Calculated properties

The (100) face of Tl2AgAuGe2Te6 (space group C2/c) was studied in DFT-r2SCAN, where its surface ionization potential equals 4.72 eV.

The (110) face of Sr2GaTaO6 (space group I4/m) (Sr2O2 termination above O, from the bulk band edges) was studied in DFT-HSE06, where its surface ionization potential equals 5.07 eV.

The (10-10) surface of Cs2CaCdI6 (space group P-3m1) (14.3 Å film) was studied in PBEsol+D3(BJ), where its surface ionization potential equals 5.52 eV.

The (101) surface of Ba4In2Te2S5 (space group P4/mbm) (ending in half a plane of S over S and BaInS, from the bulk band edges) was studied in r²SCAN+rVV10, where its surface ionization potential equals 5.31 eV.